Computed values

r²SCAN predicts that CsTlO2 (R-3m) has a one-dimensional rms displacement of Cs atoms at 0 K of 0.042 angstrom, a one-dimensional rms displacement of Tl atoms at 0 K of 0.032 angstrom and a one-dimensional rms displacement of O atoms at 0 K of 0.063 angstrom.
r²SCAN predicts that Cu2NiO2 (R-3m) has a near-Fermi-level density of states (DOS, window half-width ≈ 0.2 eV) of 0.391 states/eV per atom, a spin polarisation in the vicinity of the Fermi level of 64.38 % and a maximum site-projected spin moment of 1.494 μB.
r²SCAN predicts that In3GaO6 (Cmc21) has a wavenumber of the most intense infrared band of 419 cm^-1, a band strength A of the most intense IR absorption of 1050 km/mol, an infrared intensity sum of 6409 km/mol and an ω_LO,max of 708 cm^-1.
r²SCAN gives ordered LaPdSb0.5As0.5 (P-6m2) a magnitude of the Sb quadrupole coupling constant of 79.7 MHz, a highest nuclear quadrupole resonance frequency of antimony of 23.9 MHz, an EFG tensor eigenvalue V_zz for As of -10.5 ×10²¹ V/m², a η_Q(As) of 0.00, a magnitude of the As quadrupole coupling constant of 79.2 MHz and a highest nuclear quadrupole resonance frequency of arsenic of 39.6 MHz.